{"compound": "NiAgSb4", "space_group": "P21/c, #14", "method": "r²SCAN", "interband ε2 (3 eV)": 15, "interband ε2 (5 eV)": 4.6}
{"compound": "ZrMnAs2", "space_group": "P4/nmm", "method": "r²SCAN", "interband ε2 (3 eV)": 16, "interband ε2 (5 eV)": 11}
{"compound": "Y3Ir2PdAl3", "space_group": "P-62m, #189", "method": "r²SCAN", "interband ε2 (0.5 eV)": 76, "interband ε2 (0.75 eV)": 48, "interband ε2 (1 eV)": 43, "interband ε2 (1.25 eV)": 24, "interband ε2 (1.5 eV)": 21, "interband ε2 (2 eV)": 12}
{"compound": "YMgPdCu", "space_group": "F-43m, #216", "method": "r²SCAN", "interband ε2 (0.5 eV)": 79, "interband ε2 (0.75 eV)": 48, "interband ε2 (1 eV)": 17, "interband ε2 (1.25 eV)": 8.8, "interband ε2 (1.5 eV)": 5.8, "interband ε2 (2 eV)": 3.6}
{"compound": "Ti4GaC2Se", "space_group": "P-6m2, #187", "method": "r²SCAN", "interband ε2 (3 eV)": 12, "interband ε2 (5 eV)": 13}
{"compound": "Ca2IrAl", "space_group": "R3m, #160", "method": "r²SCAN+rVV10", "interband ε2 (3 eV)": 6.8, "interband ε2 (5 eV)": 3.1}
{"compound": "YScAg2Ge2", "space_group": "P3m1, #156", "method": "r²SCAN", "interband ε2 (3 eV)": 14, "interband ε2 (5 eV)": 8.8}
{"compound": "Na2MgPdH6", "space_group": "P4/mmm, #123", "method": "r²SCAN", "interband ε2 (0.5 eV)": 7.4, "interband ε2 (0.75 eV)": 3.1, "interband ε2 (1 eV)": 3.6, "interband ε2 (1.25 eV)": 3.7, "interband ε2 (1.5 eV)": 1.7, "interband ε2 (2 eV)": 0.67}
{"compound": "Sr2CaPd9", "space_group": "R-3m, #166", "method": "r²SCAN", "interband ε2 (0.5 eV)": 48, "interband ε2 (0.75 eV)": 36, "interband ε2 (1 eV)": 45, "interband ε2 (1.25 eV)": 35, "interband ε2 (1.5 eV)": 25, "interband ε2 (2 eV)": 19}
{"compound": "Nb2Mo3", "space_group": "I4/mmm", "method": "r²SCAN", "interband ε2 (0.5 eV)": 44, "interband ε2 (0.75 eV)": 64, "interband ε2 (1 eV)": 38, "interband ε2 (1.25 eV)": 33, "interband ε2 (1.5 eV)": 33, "interband ε2 (2 eV)": 28}
{"compound": "CaLaAu2", "space_group": "P21/m", "method": "r²SCAN", "interband ε2 (3 eV)": 7.6, "interband ε2 (5 eV)": 5.8}
{"compound": "Hf2TiZn3", "space_group": "P4/mmm, #123", "method": "r²SCAN", "interband ε2 (3 eV)": 13, "interband ε2 (5 eV)": 7.4}
{"compound": "YbNi2H6", "space_group": "P6/mmm, #191", "method": "r²SCAN", "interband ε2 (3 eV)": 6.8, "interband ε2 (5 eV)": 4.6}
{"compound": "MgPdPt4", "space_group": "P21/m, #11", "method": "r²SCAN", "interband ε2 (0.5 eV)": 145, "interband ε2 (0.75 eV)": 80, "interband ε2 (1 eV)": 55, "interband ε2 (1.25 eV)": 38, "interband ε2 (1.5 eV)": 29, "interband ε2 (2 eV)": 18}
{"compound": "YMg2Au", "space_group": "Cmcm, #63", "method": "r²SCAN", "interband ε2 (3 eV)": 4.7, "interband ε2 (5 eV)": 4.9}
{"compound": "Y2Ir3Si5", "space_group": "Ibam, #72", "method": "r²SCAN", "interband ε2 (3 eV)": 12, "interband ε2 (5 eV)": 11}